First-principles data

Ag₈TeCl₆ (space group R-3) was studied in DFT-r2SCAN, where its Cl 3p electron count per atom (filled states) equals 5.6 and its mean energy of the filled chlorine 3p states measured from the valence band edge equals -3.51 eV.
Within r2SCAN+rVV10, C₁₅H₁₀BBrF₂N₂ (space group P-1) is found to have a C 2p electron count per atom (filled states) of 2.8, a mean energy of the filled carbon 2p states measured from the valence band edge of -4.97 eV, a H 1s electron count per atom (filled states) of 0.7, a mean energy of the filled hydrogen 1s states measured from the valence band edge of -6.37 eV, a B 2p electron count per atom (filled states) of 1.1 and a mean energy of the filled boron 2p states measured from the valence band edge of -6.91 eV.
ordered La₃SnTe₁.₅Se₀.₅ (space group C2/m) was studied in r2SCAN+rVV10, where its La 5d electron count per atom (filled states) equals 2.1, its occupied La 5d band center relative to the Fermi level equals -2.61 eV, its La 4f electron count per atom (filled states) equals 0.2, its occupied La 4f band center relative to the Fermi level equals -1.90 eV, its Sn 5s electron count per atom (filled states) equals 1.3 and its occupied Sn 5s band center relative to the Fermi level equals -6.85 eV.
Within DFT-r2SCAN, LiHgRhF₆ (space group P-31c) is found to have a Hg 5d electron count per atom (filled states) of 9.9, a mean energy of the filled mercury 5d states measured from the valence band edge of -5.12 eV, a Rh 4d electron count per atom (filled states) of 7.0, a mean energy of the filled rhodium 4d states measured from the valence band edge of -1.82 eV, a F 2p electron count per atom (filled states) of 5.6 and a mean energy of the filled fluorine 2p states measured from the valence band edge of -4.36 eV.
Sr₄Ti₄O₁₁ (space group Amm2) was studied in r2SCAN+U, where its Ti 3d electron count per atom (filled states) equals 2.1, its occupied Ti 3d band center relative to the Fermi level equals -5.54 eV, its O 2p electron count per atom (filled states) equals 5.1 and its occupied O 2p band center relative to the Fermi level equals -5.29 eV.
CeRuSiH (space group P4/nmm) was studied in DFT-r2SCAN, where its Ce 5d electron count per atom (filled states) equals 2.0, its occupied Ce 5d band center relative to the Fermi level equals -2.98 eV, its Ce 4f electron count per atom (filled states) equals 1.1, its occupied Ce 4f band center relative to the Fermi level equals -0.45 eV, its Ru 4d electron count per atom (filled states) equals 7.5 and its occupied Ru 4d band center relative to the Fermi level equals -2.50 eV.
K₃LiHg₂F₉ (space group P-3m1) was studied in DFT-r2SCAN, where its K 3p electron count per atom (filled states) equals 6.0, its occupied K 3p band center relative to the Fermi level equals -11.40 eV, its Hg 5d electron count per atom (filled states) equals 9.7, its occupied Hg 5d band center relative to the Fermi level equals -4.87 eV, its F 2p electron count per atom (filled states) equals 5.7 and its occupied F 2p band center relative to the Fermi level equals -2.62 eV.
Ca₂CoIr₃Ga₄ (space group P-4m2) was studied in DFT-r2SCAN, where its Ga 4p electron count per atom (filled states) equals 2.3 and its occupied Ga 4p band center relative to the Fermi level equals -3.32 eV.
Ti₄CrSi₃ (space group I4/mcm) was studied in DFT-r2SCAN, where its Ti 3d electron count per atom (filled states) equals 3.0, its occupied Ti 3d band center relative to the Fermi level equals -1.72 eV, its Cr 3d electron count per atom (filled states) equals 5.2, its occupied Cr 3d band center relative to the Fermi level equals -2.19 eV, its Si 3p electron count per atom (filled states) equals 3.2 and its occupied Si 3p band center relative to the Fermi level equals -3.32 eV.
Fr₂AgAuCl₆ (space group I4/mmm) was studied in r2SCAN+rVV10, where its Ag 4d electron count per atom (filled states) equals 9.7, its mean energy of the filled silver 4d states measured from the valence band edge equals -2.90 eV, its Au 5d electron count per atom (filled states) equals 9.1, its mean energy of the filled gold 5d states measured from the valence band edge equals -4.12 eV, its Cl 3p electron count per atom (filled states) equals 5.5 and its mean energy of the filled chlorine 3p states measured from the valence band edge equals -2.54 eV.
TaCoB (space group P2₁/m) was studied in DFT-r2SCAN, where its Ta 5d electron count per atom (filled states) equals 3.9, its occupied Ta 5d band center relative to the Fermi level equals -3.30 eV, its Co 3d electron count per atom (filled states) equals 7.8, its occupied Co 3d band center relative to the Fermi level equals -2.37 eV, its B 2p electron count per atom (filled states) equals 2.7 and its occupied B 2p band center relative to the Fermi level equals -3.90 eV.
Ca2CoAuN (space group P4/mmm) was studied in DFT-r2SCAN, where its Co 3d electron count per atom (filled states) equals 7.7, its occupied Co 3d band center relative to the Fermi level equals -2.37 eV, its Au 5d electron count per atom (filled states) equals 9.9, its occupied Au 5d band center relative to the Fermi level equals -4.86 eV, its N 2p electron count per atom (filled states) equals 4.5 and its occupied N 2p band center relative to the Fermi level equals -4.47 eV.